Computed values

Crystal; Space group; Theory; Result
tetragonal O6PtSr2Ti; I4/m; r2SCAN; "unit cell volume 241.8 Å³; number of atoms in the cell 20"
trigonal Al2GaSb3; P3m1; PBE; "unit cell volume 181.0 Å³; number of formula units Z 1"